Computed values

Nb9AlB17 [C2/m, #12], close pair by r2SCAN+D3(BJ) (remark: doubtful: it includes the strain energy of another functional's geometry) → E(pair) − E(isolated defects) 0.380 eV
orthorhombic Ni2Ge by r²SCAN → hyperbolic window width 0.00 eV, average imaginary part of the interband relative permittivity (800–2500 nm) 35